crystal & symmetry & theory & result \\
\hline
InTaAs2Cl2 & Pm & optB88-vdW & cell volume V (6 atoms) 161.0 Å³ \\
tin silicide SnSi$_{2}$ & I$\bar{4}$m2 & GFN1-xTB (tight binding) & cell volume V (Z = 4) 301.7 Å³ \\
tungsten cobalt silicide WCoSi & Pnma & MACE-MPA-0 (machine-learned potential) & unit-cell volume 147.4 Å³; number of formula units Z 4; volume per atom 12.28 Å³ \\
Y3Ni3AsP2 & P-62m & DFT (PBE) & unit-cell volume (9 atoms) 151.8 Å³ \\
intermetallic GdNiBi & F$\bar{4}$3m & r2SCAN meta-GGA & volume of the conventional unit cell 273.5 Å³; number of atoms in the cell 12 \\
AuInSn2 & P-3m1 & PET-MAD-S 1.6 (machine-learned potential) & cell volume V (Z = 1) 105.4 Å³ \\
intermetallic MnFeNi$_{10}$ & C2/m & r2SCAN meta-GGA & unit cell volume 260.2 Å³; number of atoms in the cell 24; volume per atom 10.84 Å³ \\
Sr2La2O2Te3 & C2/m & r2SCAN meta-GGA & cell volume (18 atoms) 537.5 Å³ \\
lithium silver sulfide LiAgS & F$\bar{4}$3m & DFT-LDA & unit cell volume 198.6 Å³; number of atoms in the cell 12 \\
indium gallium aluminum antimonide In$_{3}$GaAl$_{2}$Sb$_{6}$ & P3m1 & DFT (PBEsol) & volume of the conventional unit cell 378.6 Å³; number of formula units Z 1; volume per atom 31.55 Å³ \\
intermetallic IrSn$_{2}$ & Fm$\bar{3}$m & PET-MAD-S 1.6 (machine-learned potential) & unit-cell volume 258.8 Å³; number of formula units Z 4; volume per atom 21.57 Å³ \\
intermetallic GdPd$_{2}$Ga$_{3}$ & P6/mmm & r2SCAN meta-GGA & cell volume (Z = 1) 104.7 Å³; volume per atom 17.44 Å³ \\